Simulation summary

Within DFT (r2SCAN), ScAu$_{6}$Zn$_{5}$ intermetallic [Cmmm] is found to have a mean Bader basin volume (Sc) of 10.1 Å³, a mean Bader basin volume (Au) of 21.0 Å³ and a mean Bader basin volume (Zn) of 11.8 Å³.
Within r2SCAN+rVV10, MnTiS4 [P2/m] is found to have a mean Bader basin volume (Mn) of 9.0 Å³, a mean Bader basin volume (Ti) of 8.6 Å³ and a mean Bader basin volume (S) of 23.7 Å³.
Sr2SmCu2GaO7 [Ima2] was studied in r2SCAN+U, where its mean Bader basin volume (Sr) equals 16.4 Å³, its mean Bader basin volume (Sm) equals 14.3 Å³, its mean Bader basin volume (Cu) equals 9.8 Å³, its mean Bader basin volume (Ga) equals 9.6 Å³ and its mean Bader basin volume (O) equals 13.6 Å³.
the rubidium titanium phosphide Rb$_{2}$TiP$_{2}$ [Ibam] was studied in r2SCAN+rVV10, where its mean Bader basin volume (Rb) equals 30.3 Å³, its mean Bader basin volume (Ti) equals 11.2 Å³ and its mean Bader basin volume (P) equals 42.2 Å³.
C18H10Cl2N2O [P-1] was studied in r2SCAN+rVV10, where its mean Bader basin volume (C) equals 9.9 Å³, its mean Bader basin volume (H) equals 6.2 Å³, its mean Bader basin volume (O) equals 16.5 Å³, its mean Bader basin volume (N) equals 21.8 Å³ and its mean Bader basin volume (Cl) equals 29.4 Å³.
Within DFT (r2SCAN), Y$_{2}$MgAg$_{4}$Al$_{3}$ intermetallic [P$\bar{4}$m2] is found to have a mean Bader basin volume (Y) of 17.6 Å³, a mean Bader basin volume (Mg) of 6.7 Å³, a mean Bader basin volume (Ag) of 29.8 Å³ and a mean Bader basin volume (Al) of 14.3 Å³.
Y$_{3}$RhAu intermetallic [P$\bar{1}$] was studied in DFT (r2SCAN), where its mean Bader basin volume (Y) equals 18.8 Å³, its mean Bader basin volume (Rh) equals 32.8 Å³ and its mean Bader basin volume (Au) equals 36.7 Å³.
Within DFT (r2SCAN), LaIn$_{7}$ intermetallic [Fm$\bar{3}$m] is found to have a mean Bader basin volume (La) of 24.2 Å³ and a mean Bader basin volume (In) of 27.5 Å³.
the potassium lithium indium bromide KLiInBr$_{3}$ [P2$_{1}$/m] was studied in r2SCAN+rVV10, where its mean Bader basin volume (K) equals 21.5 Å³, its mean Bader basin volume (Li) equals 3.8 Å³, its mean Bader basin volume (In) equals 34.0 Å³ and its mean Bader basin volume (Br) equals 41.6 Å³.
Within DFT (r2SCAN), the zirconium vanadium iron boride Zr$_{2}$VFe$_{5}$B$_{2}$ [P4/mbm] is found to have a mean Bader basin volume (Zr) of 12.4 Å³, a mean Bader basin volume (V) of 11.0 Å³, a mean Bader basin volume (Fe) of 12.8 Å³ and a mean Bader basin volume (B) of 9.3 Å³.
Within DFT (r2SCAN), the lithium tantalum oxide LiTaO$_{3}$ [Cmcm] is found to have a mean Bader basin volume (Li) of 3.5 Å³, a mean Bader basin volume (Ta) of 8.9 Å³ and a mean Bader basin volume (O) of 13.9 Å³.
Within DFT (r2SCAN), Ca$_{2}$Rh$_{2}$In$_{3}$ intermetallic [C2/m] is found to have a mean Bader basin volume (Ca) of 14.5 Å³, a mean Bader basin volume (Rh) of 26.1 Å³ and a mean Bader basin volume (In) of 24.8 Å³.
Within DFT (r2SCAN), Ba2Pd6GaAl [R-3m] is found to have a mean Bader basin volume (Ba) of 27.0 Å³, a mean Bader basin volume (Pd) of 23.5 Å³, a mean Bader basin volume (Ga) of 16.6 Å³ and a mean Bader basin volume (Al) of 7.2 Å³.
Within DFT (r2SCAN), LaPO4 [I41/amd] is found to have a mean Bader basin volume (La) of 17.8 Å³, a mean Bader basin volume (P) of 2.8 Å³ and a mean Bader basin volume (O) of 15.5 Å³.
Within DFT (r2SCAN), NaRh6Si4 [P-6m2] is found to have a mean Bader basin volume (Na) of 8.0 Å³, a mean Bader basin volume (Rh) of 17.3 Å³ and a mean Bader basin volume (Si) of 11.1 Å³.
Mg$_{5}$Al$_{2}$ intermetallic [Ibam] was studied in DFT (r2SCAN), where its mean Bader basin volume (Mg) equals 8.6 Å³ and its mean Bader basin volume (Al) equals 52.8 Å³.